Q: What does DFT-r2SCAN give for AuNa2H5 (No. 107)?
A: The unit cell volume is 198.6 Å³ and the number of atoms in the cell is 16.

Q: What does DFT-r2SCAN give for HgZr5Se4 (R3m)?
A: The unit cell volume (hexagonal axes) is 621.0 Å³, the number of formula units Z is 3 and the volume per atom is 20.70 Å³.

Q: What does r2SCAN+U give for SrMn3(PO4)3 (Imma)?
A: The unit cell volume is 950.8 Å³, the number of atoms in the cell is 76 and the volume per atom is 12.51 Å³.

Task: estimate the DFT-PBEsol result for Zn4STe3 (No. 156).
Answer: cell volume V 205.5 Å³, number of formula units Z 1 and volume per atom 25.69 Å³

Q: What does MACE-MPA-0 (machine-learned potential) give for SnSiGe2O8 (No. 5)?
A: The volume of the unit cell (24 atoms) is 406.1 Å³.

Task: estimate the SevenNet-l3i5 (machine-learned potential) result for SnC (No. 156).
Answer: unit cell volume (10 atoms) 163.9 Å³

Q: What does PBEsol, at 300 K with vibrations, on the crystal relaxed again in that give for Cs (No. 229)?
A: The unit-cell volume (2 atoms) is 231.9 Å³ and the volume per atom is 116.0 Å³.

Q: What does r2SCAN+rVV10 give for In2KBr3 (No. 139)?
A: The volume of the unit cell (12 atoms) is 421.2 Å³.

Q: What does PET-OMat-S (machine-learned potential) give for Ca2Pd2Ru2Si3Ge (C2)?
A: The unit cell volume is 350.5 Å³ and the number of atoms in the cell is 20.

Q: What does DFT-r2SCAN give for AlB2-type TiB2 (P6/mmm)?
A: The volume of the unit cell is 25.53 Å³ and the number of formula units Z is 1.

Task: estimate the optB88-vdW result for Al4CuRu (No. 97).
Answer: unit cell volume (12 atoms) 189.9 Å³ and volume per atom 15.82 Å³

Q: What does DFT-r2SCAN give for GaHg2AgSe3S (No. 8)?
A: The volume of the conventional unit cell (16 atoms) is 419.7 Å³.

Task: estimate the DFT-HSE06 result for HfNbWC2 (R3m).
Answer: conventional cell volume (hexagonal axes, Z = 3) 193.0 Å³

Q: What does SevenNet-0 (machine-learned potential) give for GaAl3Bi4O12 (No. 2)?
A: The cell volume is 226.8 Å³, the number of atoms in the cell is 20 and the volume per atom is 11.34 Å³.

Task: estimate the DFT-PBEsol result for Al3PtY3Ge2 (No. 189).
Answer: volume of the conventional unit cell (Z = 1) 173.8 Å³

Task: estimate the DFT-r2SCAN result for RuSnGe (No. 216).
Answer: cell volume V (Z = 4) 230.2 Å³

Q: What does DFT-PBEsol give for Cu2Rb2OSe (No. 38)?
A: The volume of the unit cell (Z = 2) is 334.7 Å³.

Q: What does r2SCAN+U give for Co2Sr3O7 (No. 139)?
A: The cell volume V is 296.6 Å³ and the number of atoms in the cell is 24.

Task: estimate the DFT-PBE result for RhMnAs (No. 216).
Answer: cell volume 198.0 Å³ and number of formula units Z 4

Task: estimate the PBE+D3(BJ) result for orthorhombic BaCl2.
Answer: cell volume V 348.0 Å³ and number of formula units Z 4

Q: What does DFT-PBEsol give for ordered Hf0.25Zr0.75C (No. 139)?
A: The volume of the conventional unit cell is 201.5 Å³ and the number of atoms in the cell is 16.

Q: What does DFT-PBE give for NbBiPb2O6 (No. 38)?
A: The unit cell volume (20 atoms) is 365.5 Å³.

Task: estimate the DFT-r2SCAN result for Zn2Mg3Ag (No. 38).
Answer: conventional cell volume (12 atoms) 211.8 Å³ and volume per atom 17.65 Å³

Task: estimate the DFT-PBEsol result for Al3Ir (No. 25).
Answer: conventional cell volume 57.35 Å³ and number of atoms in the cell 4